Computed values

crystal & space group & case & method & result \\
\hline
CaCu3Fe2Sb2O12 & Pn-3 & - & r²SCAN+U & Sb 5p orbital occupancy per atom 1.1; occupied Sb 5p band centre relative to the VBM -5.14 eV; O 2p orbital occupancy per atom 5.2; occupied O 2p band centre relative to the VBM -2.88 eV \\
Ba-In-Ga compound BaIn6Ga2 & P4/mmm & - & r2SCAN & average Bader charge of Ba 1.20 e; average Bader charge of In -0.04 e; average Bader charge of Ga -0.50 e \\
manganese chromium oxide (Mn3CrO6) & P1 & - & r²SCAN+U & EFG tensor eigenvalue Vzz for Cr -1.82 ×10²¹ V/m²; EFG asymmetry (Cr) 0.26; magnitude of the Cr quadrupole coupling constant 6.59 MHz; highest nuclear quadrupole resonance frequency of chromium 3.33 MHz \\
Ba1 H2 O14 P4 Si1 & P-1 & for T = 600 K & r2SCAN & phonon thermal conductivity 1.8 W/(m·K); lattice thermal conductivity without isotope scattering 1.8 W/(m·K); phonon thermal diffusivity Dph 0.62 mm²/s; heat capacity at constant volume (Cv) 2.85 MJ/(m³ K) \\